Formula  Symmetry  Case  Functional  Remark  Result  observed
monoclinic NbMnO4  No. 12  -  r²SCAN+U  -  avg. spin mag. moment per Mn (own + induced) 4 μ_B  -
tetragonal Ta4C5  No. 87  -  RPA@r²SCAN  -  E_f -0.2 eV atom⁻¹  -
monoclinic V3Pb2O9  No. 9  -  r²SCAN+U  -  avg. Bader charge (Pb) 1.53 e; avg. Bader charge (V) 2.25 e; avg. Bader charge (O) -1.09 e  -
monoclinic MoNpNa2O6  No. 14  -  HSE06  -  calculated minimum vertical gap between the valence and conduction bands 1.71 eV  -
NaMgF3  Pnma  -  AM05  -  C33 117 GPa; C44 38.5 GPa; C66 42.4 GPa  -
orthorhombic In2AuCuS4  No. 42  Cu-site Mg, in the growth regime where the defect forms most readily  r²SCAN with HSE06 band edges  -  E_f(q = +1, E_F = E_VBM) -0.47 eV; E_f(q = 0, E_F = E_VBM) 1.26 eV  -
orthorhombic GaSr2Si3  No. 69  -  r2SCAN  -  density 3.94 g/cc  -
triclinic C10H10CaO8S2  No. 2  -  r²SCAN+rVV10  -  bandgap pressure coefficient α_P -72.9 meV/GPa; calculated derivative of the band gap with respect to ln V 1.76 eV; calculated dE_g^dir/d ln V 1.76 eV; bulk modulus B 24.1 GPa  -
tetragonal Ru4TaZr2Er  No. 123  -  HSE06  4f levels left out  calculated E_gap 0.0 eV  -
3R-NbS2  R3m  -  r²SCAN+rVV10  -  mean phonon frequency ⟨ω⟩ for Nb atoms 196 cm^-1; mean phonon frequency ⟨ω⟩ for S atoms 280 cm^-1  -
pseudowollastonite-type strontium metasilicate  -  O-site F, 8f site at (0.22, 0.41, 0.38), most favorable growth conditions for the defect  r²SCAN with HSE06 band edges  -  E_f(q = +1, E_F = E_VBM) -3.08 eV; E_f(q = 0, E_F = E_VBM) 2.31 eV; E_f(q = -1, E_F = E_VBM) 6.85 eV  -
cubic Zn4CoY  No. 216  -  rSCAN  doubtful: the gap is so narrow that the bands may be inverted  electron effective mass 0.78 m0  -
Si3N4  -  He migration by the interstitial mechanism, β-phase, charge 0  r2SCAN  this method missed its lab check  migration barrier along [0 0 1] 0.00 eV  -
orthorhombic Sc2TeS2  No. 71  Te self-interstitial  DD-RSH-CAM  further charges may be stable  (4+/0) transition level above the valence band 0.12 eV; (4+/0) transition level below the conduction band 1.65 eV  -
orthorhombic Rh2Sr3Ge7  No. 65  -  r2SCAN  -  ρ × λ (worst axis) 60.0 ×10⁻¹⁶ Ω m²  -
monoclinic CuBiSrSe3  No. 11  free carriers (electrons)  r²SCAN + spin-orbit coupling  The undoped crystal's own electrons and holes change the coefficient by 10 μV/K or more up to 10¹⁹ per cm³ at 600 K and up to 10²⁰ at 900 K, and the second set's often at heavier doping and lower temperature too. Those values hang on the gap, and on giving electrons and holes the same relaxation time. r2SCAN usually makes a gap too narrow. HSE06 gives these bands a gap of 0.93 eV  thermopower S with 1e+18 carriers/cm³ at 900 K -102 uV/K; thermopower S with 1e+19 carriers/cm³ at 900 K -130 uV/K; thermopower S with 1e+20 carriers/cm³ at 900 K -173 uV/K; thermopower S with 1e+21 carriers/cm³ at 900 K -52 uV/K  -
Sc2PdIn  P4/mmm  -  r2SCAN  -  bare conduction-electron plasma energy E_p 4.48 eV; lowest principal unscreened plasma frequency 4.34 eV; first (lowest) plasmon energy 12.27 eV; solar absorptance of an opaque sample 48 %; luminous transmittance T_lum for a 10 nm thin film 39 %; width of the energy range where the principal components of Re ε differ in sign 0.00 eV  -
orthorhombic CuAsTe2  No. 62  -  r²SCAN+rVV10  -  overall nucleus-to-nucleus thickness of the 2D sheet 5.47 Å; layer-to-layer distance in the crystal 7.77 Å; shortest interlayer contact 3.28 Å  -
orthorhombic Sn4Te3Se  No. 65  p-type transport  r²SCAN + spin-orbit coupling  The undoped crystal's own electrons and holes change the coefficient by 10 μV/K or more up to 10¹⁹ per cm³ at 300 K, up to 10¹⁹ at 600 K and up to 10²⁰ at 900 K, and the second set's often at heavier doping and lower temperature too. Those values, of which some even have their sign reversed, hang on the overlap, and on giving electrons and holes the same relaxation time. r2SCAN can close a real gap. HSE06 gives these bands no gap  maximum PF/τ at 300 K 26 ×10¹⁰ W/(m K² s); maximum PF/τ at 600 K 73 ×10¹⁰ W/(m K² s); maximum PF/τ at 900 K 120 ×10¹⁰ W/(m K² s)  -
Tutton salt Tl2Mg(SeO4)2·6H2O  -  -  r2SCAN  -  E_f -1.1 eV atom⁻¹  -
BaYCuSe3  Cmcm  electrons  r²SCAN + spin-orbit coupling  -  thermopower S with 1e+18 carriers/cm³ at 300 K -435 uV/K; thermopower S with 1e+19 carriers/cm³ at 300 K -242 uV/K; thermopower S with 1e+20 carriers/cm³ at 300 K -85 uV/K  -
monoclinic Cd5B3O9Cl  No. 8  -  r2SCAN  signs depend on the cell's orientation  Pockels coefficient r13 2.53 pm/V; Pockels coefficient r11 2.32 pm/V; Pockels coefficient r62 1.96 pm/V; Pockels coefficient r33 1.09 pm/V; Pockels coefficient r31 0.99 pm/V; Pockels coefficient r23 0.77 pm/V  -
tetragonal BiBa2O4  No. 139  -  r2SCAN  -  wavelength of the reflectance dip 690 nm; R_min at the reflectivity dip 6 %  -
calcium on an O-terminated diamond(111) substrate  -  -  r²SCAN with HSE06 band edges  this method failed its lab check  Schottky barrier height for electrons 4.19 eV; Schottky barrier height for holes 1.10 eV  -
orthorhombic NiWB2  No. 62  -  r2SCAN  -  reflectance at a wavelength of 450 nm 45 %; reflectance at a wavelength of 550 nm 50 %; reflectance at a wavelength of 633 nm 56 %; reflectance at a wavelength of 650 nm 57 %  -
PdPtAgBi  F-43m  -  r2SCAN  -  mean Bader atomic volume of palladium 17.3 Å³; mean Bader atomic volume of platinum 20.4 Å³; mean Bader atomic volume of silver 16.2 Å³; mean Bader atomic volume of bismuth 19.4 Å³  -
monolayer MoTe2 on Mg(10-10)  -  -  r²SCAN+rVV10  -  unrelaxed interfacial cleavage energy 0.517 J/m²; interfacial separation d_int 2.88 Å; contact work function 3.79 eV  -
GdScGeH  I4/mmm  -  r2SCAN  -  size of the Ge NMR quadrupolar coupling C_Q 13.2 MHz; highest NQR transition frequency for Ge 2.20 MHz; electric field gradient V_zz at H -0.16 ×10²¹ V/m²; η of the EFG at H 0.00; size of the H NMR quadrupolar coupling C_Q 0.011 MHz; highest NQR transition frequency for H 0.009 MHz  -
Sr2CuGa7  P-4m2  -  r2SCAN  -  electric field gradient V_zz at Sr -2.11 ×10²¹ V/m²; η of the EFG at Sr 0.82; size of the Sr NMR quadrupolar coupling C_Q 15.6 MHz; highest NQR transition frequency for Sr 2.45 MHz; electric field gradient V_zz at Cu -2.14 ×10²¹ V/m²; η of the EFG at Cu 0.00  -
rhombohedral Al10ZnO16  No. 160  -  r2SCAN  -  elastic tensor component C11 420 GPa; elastic tensor component C12 132 GPa; elastic tensor component C13 105 GPa; elastic tensor component C33 387 GPa; elastic tensor component C44 89.8 GPa; elastic tensor component C14 -37.4 GPa  -
orthorhombic Th2S3 (dithorium trisulfide)  No. 62  -  HSE06, corrected for spin-orbit coupling  -  E_f -2.2 eV atom⁻¹  formation enthalpy = -1083.7 kJ/mol, or -2.2464 eV/atom (298 K)
orthorhombic Zn3MgY4  No. 47  -  r2SCAN  -  free-carrier plasma frequency 3.68 eV; root mean square (RMS) electron velocity on the Fermi surface 3.65 ×10⁵ m/s; interconnect figure of merit ρλ 14.6 ×10⁻¹⁶ Ω m²; minimum unscreened plasma frequency 3.47 eV; highest plasma frequency ω_p in any direction 3.90 eV; resistivity–mean free path product along the best axis 13.3 ×10⁻¹⁶ Ω m²  -